We ran PBEsol against the same mixture on CuGe2P2 [I41/amd] (compare: mixture) and found that its formation energy with respect to competing phases (PBEsol) is 51 meV per atom.